| formula | symmetry | case | theory | remark | result |
|---|---|---|---|---|---|
| C | Fd-3m | N on C's site next to interstitial C | r2SCAN | - | (+/0) defect level above the top of the valence band 0.24 eV; acceptor ionization energy (0/-) 3.49 eV |
| alpha-zinc pyrovanadate | C2/c, monoclinic | zinc interstitial (Zn_i) | r2SCAN with HSE06 band edges | further charges may be stable | (2+/+) defect level above the top of the valence band 2.76 eV; (2+/+) defect level below the bottom of the conduction band 1.28 eV |
| B-ditantalum pentoxide | - | iron dopant on a tantalum site (Fe_Ta) | r2SCAN with HSE06 band edges | - | (+/0) defect level above the top of the valence band 0.90 eV; donor ionization energy (+/0) 3.79 eV; acceptor ionization energy (0/-) 1.62 eV; (0/-) defect level below the bottom of the conduction band 3.07 eV; (-/2-) defect level above the top of the valence band 1.62 eV; (-/2-) defect level below the bottom of the conduction band 3.07 eV |
| Sr2Al6O11 | Pnnm | Cl on O's site, site 4g at 0.06 0.3 0 | HSE06 | further charges may be stable | (+/-) defect level above the top of the valence band 4.87 eV; (+/-) defect level below the bottom of the conduction band 1.08 eV |
| Ag1 Cd2 In1 Se4 | I-42m, tetragonal | selenium monovacancy (V_Se) | r2SCAN+rVV10 with HSE06 band edges | further charges may be stable | (2+/0) defect level above the top of the valence band 0.48 eV; (2+/0) defect level below the bottom of the conduction band 0.72 eV |
| triclinic ruthenium tetraphosphide | - | carbon dopant on a phosphorus site (C_P), 2i site at (0.27, 0.43, 0.45) | HSE06 | further charges may be stable | (+/-) defect level above the top of the valence band 0.73 eV; (+/-) defect level below the bottom of the conduction band 1.19 eV |
| m-zirconium(IV) oxide | - | carbon–hydrogen complex (C_O–H_i) | HSE06 | C_O–H_i(+5) may not be converged | (5+/3+) defect level above the top of the valence band 2.28 eV; (5+/3+) defect level below the bottom of the conduction band 2.92 eV |
| alumotantite (aluminum orthotantalate) | - | antisite tantalum on the aluminum sublattice (Ta_Al) | r2SCAN with HSE06 band edges | further charges may be stable | (2+/+) defect level above the top of the valence band 3.99 eV; (2+/+) defect level below the bottom of the conduction band 0.97 eV |
| cubic barium yttrium tantalate | - | hydrogen in an interstitial position (H_i) | HSE06 | The perfect crystal gains by a distortion that a defect or a carrier set off in another calculation, so it is probably unstable at 0 K, and these numbers are for the undistorted form | (+/-) defect level above the top of the valence band 3.95 eV; (+/-) defect level below the bottom of the conduction band 1.01 eV |
| CoGeTe | Pbca | N on Te's site | r2SCAN with HSE06 band edges | - | (+/0) defect level above the top of the valence band 0.17 eV; donor ionization energy (+/0) 0.62 eV; acceptor ionization energy (0/-) 0.33 eV; (0/-) defect level below the bottom of the conduction band 0.46 eV |
| wurtzite beryllium telluride | P63mc, hexagonal | aluminum dopant on a beryllium site (Al_Be) | HSE06 | - | (+/-) defect level above the top of the valence band 2.29 eV; (+/-) defect level below the bottom of the conduction band 0.63 eV |
| cubic yttrium sesquioxide | - | hafnium dopant on an yttrium site (Hf_Y) | r2SCAN | - | (+/0) defect level above the top of the valence band 4.39 eV; acceptor ionization energy (0/-) 4.75 eV |
| type-II clathrate Ge | Fd-3m | Ge vacancy, site 8a at 0.12 0.12 0.12 | r2SCAN with HSE06 band edges | In silicon so small a cell misses the pairing of the vacancy's bonds, so +1 comes out stable, which it isn't, and in r2SCAN the levels were 0.4 eV off | (2+/+) defect level above the top of the valence band 0.40 eV; (2+/+) defect level below the bottom of the conduction band 1.02 eV; (+/0) defect level above the top of the valence band 0.50 eV; donor ionization energy (+/0) 0.92 eV; acceptor ionization energy (0/-) 1.30 eV; (0/-) defect level below the bottom of the conduction band 0.11 eV |
| wurtsalt ZnZrN2 | P3m1, trigonal | aluminum dopant on a zinc site (Al_Zn) | r2SCAN with HSE06 band edges | - | (+/0) defect level above the top of the valence band 3.19 eV; donor ionization energy (+/0) 0.02 eV |
| Hf33.33O66.67 glass (at.%) | - | carbon dopant on an oxygen site (C_O), site-to-site average | HSE06 | this method failed its lab check; a learned potential made the glass | (-/2-) defect level above the top of the valence band 3.21 eV; (-/2-) defect level below the bottom of the conduction band 2.41 eV; (2+/0) defect level above the top of the valence band 3.01 eV; (2+/0) defect level below the bottom of the conduction band 2.61 eV; (0/2-) defect level above the top of the valence band 3.33 eV; (0/2-) defect level below the bottom of the conduction band 2.29 eV |
| ordered SrSe0.75S0.25 | P4/mmm, tetragonal | selenium interstitial (Se_i) | HSE06 | - | (2+/+) defect level above the top of the valence band 0.13 eV; (2+/+) defect level below the bottom of the conduction band 2.97 eV; (+/0) defect level above the top of the valence band 0.16 eV; donor ionization energy (+/0) 2.94 eV |
| Ag3 Bi1 Cd2 O6 | C2/m, monoclinic | bismuth monovacancy (V_Bi) | r2SCAN with HSE06 band edges | - | (+/0) defect level above the top of the valence band 0.49 eV; donor ionization energy (+/0) 0.26 eV |
| ordered Mg0.25Cd0.75Te | P-43m, cubic | antisite cadmium on the tellurium sublattice (Cd_Te) | DD-RSH-CAM | further charges may be stable | (2+/0) defect level above the top of the valence band 1.41 eV; (2+/0) defect level below the bottom of the conduction band 1.05 eV; acceptor ionization energy (0/-) 2.29 eV; (0/-) defect level below the bottom of the conduction band 0.18 eV |
| Mg3Al14O24 | Cm | Mg on Al's site, site 4b at 0.0 0.25 0.38 | HSE06 | further charges may be stable | acceptor ionization energy (0/-) 0.81 eV; (0/-) defect level below the bottom of the conduction band 5.62 eV |
| ordered Ga0.875Al0.125As | F-43m, cubic | hydrogen in an interstitial position (H_i) | r2SCAN with HSE06 band edges | - | (+/-) defect level above the top of the valence band 0.79 eV; (+/-) defect level below the bottom of the conduction band 0.68 eV |